BaCd4Al12S21 [Fmm2] by r2SCAN => net magnetic moment μ 0.00 Bohr magnetons per atom
Cu(AsF6)F [Imma] by r2SCAN => net magnetic moment μ 0.00 Bohr magnetons per atom
hcp Y by r2SCAN => net magnetic moment μ 0.69 Bohr magnetons per atom
HoAu2 (001) surface [I4/mmm], 9.0 Å thin film by PBEsol => net magnetic moment μ 1.16 Bohr magnetons per atom